Calculated properties

[PBE+U] orthorhombic La2 Mn1 O7 Sb1 in Imma, #74: unit-cell volume (Z = 4) = 608.1 Å³, volume per atom = 13.82 Å³
[r2SCAN meta-GGA] tetragonal C3S (Ca3SiO5) in P4/nmm, #129: unit-cell volume (18 atoms) = 245.9 Å³
[revPBE+D3] AlB2-type niobium diboride: unit-cell volume (3 atoms) = 26.67 Å³
[r²SCAN+rVV10] triclinic Sb1 Se6 Si2 Tl1 in P-1, #2: unit-cell volume = 602.0 Å³, number of atoms in the cell = 20
[PET-OMat-S (machine-learned potential)] hexagonal As1 Li1 Sr1 in P63/mmc, #194: unit-cell volume = 144.2 Å³, number of atoms in the cell = 6
[r2SCAN meta-GGA] L12 Ni3Pt: unit-cell volume (Z = 1) = 47.52 Å³
[PET-MAD-S 1.6 (machine-learned potential)] rock-salt LaSe in Fm-3m: unit-cell volume (Z = 4) = 227.1 Å³
[r²SCAN+rVV10] RbLiBe2F6 in P1: unit-cell volume (20 atoms) = 255.4 Å³, volume per atom = 12.77 Å³
[DFT (PBEsol)] monoclinic Au1 Co3 Hf4 in Pm, #6: unit-cell volume = 131.3 Å³, number of atoms in the cell = 8, volume per atom = 16.41 Å³
[MS-PBEl] tetragonal Nb3 Ta4 in I4/mmm, #139: unit-cell volume = 248.8 Å³, number of atoms in the cell = 14, volume per atom = 17.77 Å³
[PET-OMat-S (machine-learned potential)] K2CN2 in C2/m: unit-cell volume = 187.6 Å³, number of formula units Z = 2
[SCAN+rVV10] HSF in P212121 (remark: doubtful: it relaxed to a cell whose proportions differ from the given one's by over 8%): unit-cell volume (12 atoms) = 141.8 Å³